Computed values

Calculations on the point defect H_O in ferroelectric orthorhombic zirconia (4a position with (x, y, z) = (0.13, 0.43, 0.36)) with r2SCAN with HSE06 band edges (remark: further charges may be stable) yield a transition level ε(+/0) measured from the VBM of 4.74 eV, a transition level ε(+/0) measured down from the CBM of 0.76 eV, a transition level ε(0/-) measured from the VBM of 4.82 eV and a transition level ε(0/-) measured down from the CBM of 0.68 eV.